With r2SCAN+U, we obtain for ordered Ba0.875Sr0.125NiF4 (P1) a net spin moment of 0.00 μB/atom.
Calculations on an aluminum-on-silicon antisite defect in Ca3Al2Si3O12 garnet with r2SCAN with HSE06 band edges (remark: further charges may be stable) yield a number of singly occupied orbitals in the 0 charge state of 1 and a number of singly occupied orbitals in the -1 charge state of 0.00.
With DFT (PBEsol), we obtain for the (010) surface of MnFeGe (Pmmn) (7.5 Å film) a work function of 4.57 eV.
With HSE06 hybrid DFT, we obtain for BeMg4S3Te2 (R3m) a calculated energy gap of 2.00 eV.
With G0W0@r2SCAN, we obtain for A15 Mo3Ga (Pm-3n) a hot-electron lifetime at 2 eV (G0W0) of 10.3 fs, an electron IMFP at 2 eV (G0W0) of 4.0 nm, an electron IMFP at 5 eV (G0W0) of 1.2 nm, a τh at 2 eV (G₀W₀) of 11.7 fs and a hole IMFP at 2 eV (G0W0) of 3.8 nm.
With r2SCAN+SOC, we obtain for holes in CaLa2O4 (Pnma) a 300 K Seebeck coefficient when doped to 1e+18 carriers per cubic centimeter of 632 μV/K, a 300 K Seebeck coefficient when doped to 1e+19 carriers per cubic centimeter of 434 μV/K, a 300 K Seebeck coefficient when doped to 1e+20 carriers per cubic centimeter of 241 μV/K and a 300 K Seebeck coefficient when doped to 1e+21 carriers per cubic centimeter of 73 μV/K.
Calculations on La2AgSn3 (Cm) with r2SCAN meta-GGA yield a theoretical density of 7.437 g/cc, an average nearest-neighbor distance of 3.001 angstrom, a lattice constant a of 11.78 angstrom, a unit-cell edge length b of 4.749 angstrom, a lattice parameter c of 7.685 angstrom and a conventional unit cell angle β of 129.6 deg.
Calculations on N on O's site in Ba2Zr7O16 (R-3) (site 18f at 0.01 0.29 0.14) with r2SCAN with HSE06 band edges (remark: further charges may be stable) yield a (3+/2+) CTL above the VBM of 1.01 eV, a (3+/2+) CTL below the CBM of 4.41 eV, a (2+/-) CTL above the VBM of 1.95 eV and a (2+/-) CTL below the CBM of 3.47 eV.
With DFT (PBEsol), we obtain for CaCo2O6 (P-31m) (uniaxial strain ∥ [11-20]: +2.25%, transverse dimensions constant) a net spin moment of 0.44 μB/atom.
Calculations on AgPbTeF (P4/nmm) (6 GPa) with HSE12s yield a calculated minimum direct band gap of 2.322 eV.
With MACE-MPA-0 (machine-learned potential), we obtain for MnFeCo4Ga2 (R3m) (ordered R3m structure with 75% unlike-atom pairs) a formation energy per atom of -0.21 eV atom⁻¹.
With r2SCAN+rVV10 with HSE06 band edges, we obtain for a sulfur-on-selenium antisite defect in As2SeS2 (P21/c) (at the chemical potential limit most favorable to the defect) a formation energy (charge +2, Fermi level at VBM) of 0.39 eV and a formation energy (charge 0, Fermi level at VBM) of 0.04 eV.
Calculations on RbLu(NH2)4 (C2/c) with r2SCAN meta-GGA yield a volume of 11.3 Å^3/atom.
With r2SCAN with independent particles and HSE06's gap, we obtain for Bi2Ti4O11 (C2/m) an Abbe number Vd of 20.7, a difference in optical absorption threshold between polarizations of 0.36 eV, an ion-clamped dielectric constant within the independent-particle approximation (IPA) of 5.51, a theoretical maximum solar cell efficiency for a film 500 nm thick of 0.0 % and a linear absorption coefficient at a wavelength of 589 nm of 0.00 per μm.
With HSE06 hybrid DFT, we obtain for Ba3Mn2As2Te2 (I4/mmm) a calculated minimum direct band gap of 1.39 eV and a calculated SOC-corrected band gap of 1.21 eV.
Calculations on Li6Ni2O7 (P-1) with HSE06 hybrid DFT yield a calculated minimum direct band gap of 2.09 eV and a calculated SOC-corrected band gap of 2.03 eV.